Computed values

With r²SCAN, we obtain for Mn₃InAl₅ in Amm2 a largest site-resolved magnetic moment of 3.79 μ_B, a magnetisation μ0M of 0.11 T, an abs((N_↑ − N_↓)/(N_↑ + N_↓)) at EF of 15 % and a ferromagnetic stabilization energy relative to the lowest competing magnetic order of -29 meV per magnetic atom.
With r²SCAN, we obtain for NdTa₃O₉ in P2₁/m an average Nd Bader charge of 2.29 e, an average Ta Bader charge of 3.05 e and an average O Bader charge of -1.27 e.
With r²SCAN, we obtain for KPt2Se3 in R-3m a frequency of the lowest Γ-point optical mode (negative values denote imaginary frequencies) of 52.21 cm-1.
Calculations on a-Ga₂O₃–SiO₂–WO₃–ZnO (19 mol% Ga₂O₃, 33.3 mol% SiO₂, 23.8 mol% WO₃, 23.8 mol% ZnO) with r2SCAN+rVV10 (remark: a learned potential made the glass) yield a specific mass of 4.63 g/cm3.
With r²SCAN, we obtain for Ru₂RhAl₃ in P4/mmm a DOS(EF) of 0.61 per eV per atom.
Calculations on Ta2Cr2AlC3 in P63/mmc with PBEsol+DMFT yield a maximum PM-phase persistent d-shell moment of 0.617 μ_B, a highest instantaneous on-site magnetic moment of the d electrons of 2.018 μ_B and a quasiparticle mass enhancement 1/Z of 1.578.
Calculations on CoVSe₃ in Ama2 with r2SCAN+rVV10 yield a principal component of the electric field gradient at the cobalt site of -5.45 ×10²¹ V/m², an asymmetry parameter of the electric field gradient at Co of 0.48, an absolute value of eQV_zz/h at the cobalt nucleus of 55.4 MHz, a highest Co NQR frequency of 11.6 MHz, a principal component of the electric field gradient at the vanadium site of 4.80 ×10²¹ V/m² and an asymmetry parameter of the electric field gradient at V of 0.21.
With r²SCAN, we obtain for Nb₂FePd in P4/mmm a Curie–Weiss temperature of 275 K.
With r²SCAN, we obtain for 6H-PuAl₃ an average Pu Bader charge of 0.55 e and an average Al Bader charge of -0.18 e.
Calculations on RbKUO₄ in I4mm with r²SCAN yield a principal component of the electric field gradient at the rubidium site of -2.81 ×10²¹ V/m², an asymmetry parameter of the electric field gradient at Rb of 0.00, an absolute value of eQV_zz/h at the rubidium nucleus of 9.07 MHz, a highest Rb NQR frequency of 4.53 MHz, a principal component of the electric field gradient at the potassium site of -0.76 ×10²¹ V/m² and an asymmetry parameter of the electric field gradient at K of 0.00.
Calculations on TaVMo2 in Pmma with r²SCAN yield a worst-axis resistivity scaling figure of merit ρ0 × λ of 9.56 ×10⁻¹⁶ Ω m².
With r2SCAN+rVV10, we obtain for ordered K₀.₅Na₂.₅P in Immm a principal component of the electric field gradient at the potassium site of 3.34 ×10²¹ V/m², an asymmetry parameter of the electric field gradient at K of 0.01, an absolute value of eQV_zz/h at the potassium nucleus of 4.87 MHz, a highest K NQR frequency of 2.43 MHz, a principal component of the electric field gradient at the phosphorus site of 2.54 ×10²¹ V/m² and an asymmetry parameter of the electric field gradient at P of 0.42.